Simulation summary

c-BN by DFT-PBE -> CBM effective mass 0.39 m_e
InAlN₂ in P3m1 by DFT (LDA) (remark: doubtful) -> static k value 10
IrPd in P4/mmm by DFT-PBEsol -> bulk modulus 294 GPa
YBO₃ in R3̄c by r2SCAN+rVV10 -> mass density 4.16 g cm⁻³, cohesive energy 7.23 eV atom⁻¹